Simulation summary

crystal  space group  system  theory  Sommerfeld coefficient [mJ/(mol K²)]
orthorhombic Ni6SbAs  Cmmm  -  PBEsol+DMFT  24.472
cubic Ti-Co-Au compound TiCo4Au  F-43m  -  PBEsol+DMFT  80.34
orthorhombic Ti-Cu-Ag-Al compound TiCuAg3Al  Amm2  -  PBEsol+DMFT  6.936
tetragonal Ta-Mo-Ga compound Ta2MoGa2  P4/mbm  -  PBEsol+DMFT  3.765
monoclinic La2Fe3CoAs2N2  Cm  -  PBEsol+DMFT  31.34
monoclinic Sc-Fe compound Sc5Fe  C2/m  -  PBEsol+DMFT  16.350
NbNiSi  Imma  -  PBEsol+DMFT  5.403
orthorhombic Co-Pt-Ni compound CoPt2Ni5  Cmmm  fixed CoFe2Ni5 cell  PBEsol+DMFT  74.680
tetragonal Pd-Au-Al compound Pd4Au3Al  I4/mmm  -  PBEsol+DMFT  3.768
Zr4TiZn  Cmmm  (010) surface, 12.9 Å film  PBEsol+DMFT  29.496
orthorhombic manganese tin silicide Mn2SnSi  Cmmm  -  PBEsol+DMFT  26.636
tetragonal yttrium iron gallium carbide YFe2Ga2C  P4/mmm  -  PBEsol+DMFT  18.402
monoclinic Ni-Sn compound Ni3Sn4  C2/m  -  PBEsol+DMFT  7.014
orthorhombic Hf-Rh-Ga compound HfRh2Ga  Immm  -  PBEsol+DMFT  2.480
Ir3PtCo2  P3m1  -  PBEsol+DMFT  74.04
orthorhombic SrCa3Rh2Ag2N2  Fmmm  -  PBEsol+DMFT  7.91